- MgPt4Ga2Al (R-3m): r2SCAN ⟨q_Bader⟩(Mg) 1.65 e, ⟨q_Bader⟩(Pt) -1.34 e, ⟨q_Bader⟩(Ga) 0.73 e, ⟨q_Bader⟩(Al) 2.24 e
- Sc2Ti4Al3C3 (scandium titanium aluminum carbide) (C2/c): r2SCAN EFG Vzz (Sc) 2.49 ×10²¹ V/m², electric field gradient asymmetry η at the scandium nucleus 0.15, Sc quadrupolar coupling constant CQ (absolute value) 13.3 MHz, highest ν_NQR(Sc) 2.84 MHz
- Ba2CuF6 (barium copper fluoride) (Cmce): r2SCAN second-order elastic constant C11 87.8 GPa, second-order elastic constant C12 50.4 GPa, second-order elastic constant C13 45.4 GPa, second-order elastic constant C22 92.4 GPa, second-order elastic constant C23 45.0 GPa, second-order elastic constant C33 66.3 GPa
- intermetallic Nb3Mn8In (Cm): r2SCAN intraband plasma frequency 1.28 eV, RMS Fermi velocity 1.05 ×10⁵ m/s, ρ0 × λ 34.7 ×10⁻¹⁶ Ω m², lowest plasma frequency ωp 0.88 eV, largest principal plasma frequency 1.76 eV, resistivity × MFP along the best axis 20.3 ×10⁻¹⁶ Ω m²
- nickel(II) tellurite (Pnma): r²SCAN+U and HSE06 highest polar LO phonon frequency 728 cm^-1
- Co2FeAl(110)/Pd3Sn(110): r²SCAN+rVV10 ideal work of separation (W_sep) 3.72 J m-2, minimum distance across the interface d_min 2.48 angstrom, work function of Co2FeAl minus that of Pd3Sn 0.53 eV
- intermetallic La2RhAu (1 0 0) surface (Amm2), top layer LaRh, then LaAu: r2SCAN E_vac − EF 2.7 eV
- intermetallic MgIn4 (I4/m): r2SCAN 5s-projected local density of states at the Fermi level per eV per indium atom 0.14, 5p-projected local density of states at the Fermi level per eV per indium atom 0.32
- AgGa5S8 (silver gallium sulfide) (P-42m): r2SCAN second-order elastic constant C11 74.0 GPa, second-order elastic constant C12 47.9 GPa, second-order elastic constant C13 28.0 GPa, second-order elastic constant C33 56.5 GPa, second-order elastic constant C44 21.3 GPa, second-order elastic constant C66 51.4 GPa
- CrTiTaO6 (P312): HSE06 calculated minimum direct band gap 3.61 eV
- GaAlSb2 (gallium aluminum antimonide) (P3m1), -1% strain applied along the [0001] axis: WC E_strain 0.925 meV per atom, σ (uniaxial, tension positive) -1.010 GPa
- Hf7TeO16 (P1), V_O defect: the study of a defect in HSE06 (with r²SCAN's lattice and size correction) donor level below the CBM (HSE06) 2.60 eV, ΔE between deepest V_anion level and nearest band edge (HSE06) 1.72 eV
- SnGeSi4 (P3m1), -0.8% strain applied along the [0001] axis: r2SCAN (remark: without LO-TO splitting) top zone-centre optical mode 497 cm^-1
- MgCdTe2 (magnesium cadmium telluride) (R3m), (11-20)-oriented surface, slab thickness = 6.9 Å: LDA surface electron affinity χ 3.7 eV
- lithium strontium orthosilicate (P3_121): HSE06 calculated minimum direct band gap 6.74 eV, calculated band gap in the presence of spin-orbit coupling 6.52 eV
- a-Si–N–O (40 at.% Si, 40 at.% N and 20 at.% O), Ti_Si defect, averaged over sites: HSE06 (remark: this method missed its lab check in oxides; a learned potential made the glass) vertical CTL (0 → -1) vs. VBM 4.00 eV, vertical transition level (0 → -1), depth below the conduction band minimum 0.69 eV, vertical CTL (-1 → 0) vs. VBM 1.80 eV, vertical transition level (-1 → 0), depth below the conduction band minimum 2.89 eV, vertical CTL (-2 → -1) vs. VBM 2.58 eV, vertical transition level (-2 → -1), depth below the conduction band minimum 2.20 eV
- Cs2Ca2AsP (P4mm): PBEsol (remark: doubtful: two programs disagree under PBEsol) hole effective mass (harmonic mean over directions) 0.981 m₀
- Ra2NiPaO6 (radium nickel protactinium oxide) (Fm-3m): r²SCAN+U net spin moment 0.1 μB/atom
- AgZn14Ga (Amm2): r2SCAN smallest zinc–zinc separation d_min 2.61 angstrom, Ag–Ga nearest-neighbor distance 2.62 angstrom, Zn–Ga nearest-neighbor distance 2.62 angstrom
- intermetallic Ta3W (Cmcm): r2SCAN intraband plasma frequency 6.72 eV, RMS Fermi velocity 5.81 ×10⁵ m/s, ρ0 × λ 6.79 ×10⁻¹⁶ Ω m², lowest plasma frequency ωp 5.99 eV, largest principal plasma frequency 7.57 eV, resistivity × MFP along the best axis 5.35 ×10⁻¹⁶ Ω m²
- Gd2YIrAu2In3 (Amm2): r2SCAN EFG Vzz (Gd) 2.53 ×10²¹ V/m², Gd quadrupolar coupling constant CQ (absolute value) 77.8 MHz, highest ν_NQR(Gd) 44.2 MHz, EFG Vzz (Y) 1.20 ×10²¹ V/m², electric field gradient asymmetry η at the yttrium nucleus 0.45
- AgInSeS (Cc), N on S's site: HSE06 E(-1/0) - E_VBM 0.43 eV, E_CBM - E(-1/0) 0.79 eV
- AlPO4 (Fd-3m): r2SCAN shear modulus G 90 GPa, Young's modulus of elasticity 240 GPa [experiment: AlPO4 (α-quartz type, P3121): shear modulus 33.02 GPa (298 K, Hill average from single-crystal constants, ultrasonic pulse)]
- layered LiCrO2 (R-3m): r²SCAN+U rms atomic displacement of lithium per Cartesian direction at 0 K 0.088 angstrom, rms atomic displacement of chromium per Cartesian direction at 0 K 0.035 angstrom, rms atomic displacement of oxygen per Cartesian direction at 0 K 0.050 angstrom